* SrRh2B2 in Fddd, no. 70: r2SCAN volume of the unit cell (Z = 8) 603.2 Å³
* ordered Mg0.75Cd0.25O in C2/m, no. 12: MACE-MPA-0 (machine-learned potential) volume of the unit cell (16 atoms) 170.8 Å³
* Na2Ba2SnO5 in P4/mmm: r2SCAN volume of the unit cell 161.1 Å³, number of formula units Z 1
* Hg3Cd4SeTe6 in Cm, no. 8: PET-MAD-S 1.6 (machine-learned potential) volume of the unit cell (Z = 2) 963.2 Å³
* In4GaSb5 in Imm2: PBEsol volume of the unit cell 667.3 Å³, number of atoms in the cell 20
* NiIr in R-3m, no. 166: SevenNet-l3i5 (machine-learned potential) volume of the unit cell (hexagonal axes, Z = 3) 77.32 Å³
* Ti2N in Pmmn, no. 59: r²SCAN+SOC volume of the unit cell 74.84 Å³, number of atoms in the cell 6
* NaLaTi2O6 in R3, no. 146: r2SCAN volume of the unit cell (hexagonal axes) 348.2 Å³, number of atoms in the cell 30
* AgCuZnSiTe4 in Pc, no. 7: HSE06 volume of the unit cell (16 atoms) 456.0 Å³
* SrPbZnSb2 in Cmc2_1, no. 36: optPBE-vdW volume of the unit cell 629.5 Å³, number of formula units Z 4
* Cs3BaPb2Cl9 in P-3m1, no. 164: r²SCAN+rVV10 volume of the unit cell (Z = 1) 569.7 Å³
* BaSc2HfO6 in R32, no. 155: PBE volume of the unit cell (hexagonal axes, Z = 3) 407.0 Å³, volume per atom 13.57 Å³